Computed values

* TiMnAs2 [P-3m1, no. 164]: r²SCAN (remark: metallic, and in good metals electrons carry most of the heat) κe at 300 K (Wiedemann–Franz, PBEsol) 22 W/m·K, bulk modulus divided by modulus of rigidity 1.43, longitudinal speed of sound 5.37 km/s, transverse acoustic velocity 3.23 km/s, average speed of sound 3.57 km/s, Debye temperature 410 K, κph,min 0.98 W/m·K
* BaSrPd2As2 [P-3m1, no. 164]: r²SCAN+rVV10 (remark: metallic, and in good metals electrons carry most of the heat) Wiedemann–Franz estimate of the electron thermal conductivity in r2SCAN at 300 K 21 W/m·K, bulk modulus divided by modulus of rigidity 2.32, longitudinal speed of sound 4.11 km/s, transverse acoustic velocity 2.15 km/s, average speed of sound 2.40 km/s, Debye temperature 246 K, κph,min 0.55 W/m·K